Calculated properties

According to WC, tetragonal Zr3As (I-4) has a theoretical energy band gap of 0.00 eV. At the HSE level, cubic Sc4C3 (I-43d) shows a theoretical energy band gap of 0.97 eV.